{"formula": "PbSi2", "sg": "C2/m", "xc": "GGA-PBE", "unit cell volume (12 atoms) [Å³]": 317.9}
{"formula": "Ti4MoCo", "sg": "P3m1", "xc": "r²SCAN", "unit cell volume [Å³]": 92.22, "number of atoms in the cell": 6}